r²SCAN gives Cs₂CdI₄ in Pnma a total spin moment of 0.00 μB/formula unit.
r²SCAN gives LiTcB₄ in Immm a net magnetic moment of 0.00 μB/formula unit.
r²SCAN gives Zr8C3N2 in R-3m a net magnetisation per formula unit of 0.00 μ_B.
r2SCAN+U+rVV10 predicts that CsCu₂TcCl₈ in C2/m has a total spin moment per formula unit of 2.00 μB.
r²SCAN gives MoMn3B4 in Pm a total magnetic moment of 7.25 μB per formula unit.
r²SCAN predicts that Ca₂Y₃Co₅C₅ in P4₂ has a total spin moment of 0.00 μB per formula unit.
r²SCAN gives V₁₅Si₈O₅₂(AsO₄) in R3 a magnetic moment of 0.00 μB per formula unit.
r²SCAN predicts that Na₂ICl in P3m1 has a total spin moment of 0.00 μB/formula unit.
GGA-PBEsol predicts that cubic Laves phase ZrZn₂ has a magnetic moment of 0.80 μB/formula unit.
GGA-PBEsol predicts that Mo3Si4 in I4/mmm has a net magnetic moment of 0.00 μB/formula unit.
r2SCAN+U gives Cs₃Ru₂Cl₉ in R3m a total magnetic moment of 0.00 μB per formula unit.
r2SCAN+rVV10 predicts that NiAuNO₅ in P1 (remark: the magnetic order is undecided) has a total spin moment per formula unit of 1.05 μB.
r²SCAN predicts that SrLaTa₂O₃N₃ in Pc has a total spin moment of 0.00 μB/formula unit.
r²SCAN gives β-MgAgSb a total spin moment per formula unit of 0.00 μB.
GGA-PBEsol predicts that BaCaMn₄Bi₄ in Pm (remark: not the ground state) has a net magnetic moment of 13.69 μB/formula unit.
r²SCAN gives CaCdBrF₃ in R3m a magnetic moment per formula unit of 0.00 μB.
GGA-PBEsol gives AlB2-type VB2 in P6/mmm a magnetic moment of 0.00 μB per formula unit.
r²SCAN gives Mn5Co in Cmmm a total magnetic moment of 0.00 μB/formula unit.
vdW-DF-cx gives Fe₄Co₄SiGe₃ in Pm (remark: another spin order may be lower) a total magnetic moment of 10.92 μB/formula unit.
r²SCAN predicts that Na3GdI6 in C2 (remark: the magnetic order is undecided) has a magnetic moment of 7.0 μB per formula unit.
r²SCAN predicts that GeAs in C2/m has a net magnetisation per formula unit of 0.00 μ_B.
r²SCAN predicts that Hf₃AlC₂ MAX phase in P6₃/mmc has a magnetic moment of 0.00 μB/formula unit.
r2SCAN+U gives perovskite TmCrO₃ (remark: 4f moments left out) a magnetic moment of 0.00 μB/formula unit.
r2SCAN+rVV10 predicts that Cu₃Sn₂O₅ in P1 has a magnetic moment of 0.00 μB/formula unit.
GGA-PBE predicts that Na₄LiF₅ in I4/mmm has a net magnetisation per formula unit of 0.00 μ_B.
optB86b-vdW gives Mn₃Si in Fm3̄m (remark: in its own antiferromagnetic order) a total spin moment of 0.00 μB/formula unit.
r²SCAN gives Gd₂Ni₂Pb in P4/mbm a total spin moment per formula unit of 14.47 μB.
GGA-PBE gives Ca₂AuIn in P4/mmm a net moment of 0.00 μB/formula unit.
r²SCAN gives NbTlB in Cmcm a magnetic moment of 0.00 μB per formula unit.
AM05 gives Mn₃CoPtNi in P4mm (remark: another spin order may be lower) a magnetic moment of 13.33 μB/formula unit.
rev-vdW-DF2 gives SnCl₃F in P6₃/m a net magnetic moment of 0.00 μB/formula unit.
r2SCAN+rVV10 predicts that Pd₂S in Pmma has a total magnetic moment of 0.00 μB per formula unit.